Simulation summary

* TaVPt2 (P4/mmm): r2SCAN d ln M/d ln V 5.82, bulk modulus B 240 GPa
* ordered Sc0.25In0.5Al0.25N (C2/m): PET-OMat-S (machine-learned potential) lowest Γ-point phonon frequency excluding acoustic modes (imaginary reported as negative) 123.3 cm⁻¹
* NaCa2Si3O8(OH) (P-1), aluminum atom occupying a silicon lattice site, on the 2i (0.15, 0.55, 0.78) site: r2SCAN with HSE06 band edges zero-phonon line for electron capture in charge state 0 5.67 eV, relaxation energy E_rel (electron capture, initial charge 0) 2.68 eV, mean phonon energy ħω for electron capture at q = 0 56 meV, lower bound on the electron–phonon coupling strength (Huang–Rhys S) for electron capture at defect charge 0 47.6, classical barrier height Eb for radiationless electron capture at defect charge 0 0.83 eV, luminescence band maximum for radiative capture of an electron by the defect with charge 0 2.99 eV
* RbMgFeF6 (Imma): HSE06 max abs(m) in Fe atomic spheres 4.11 μ_B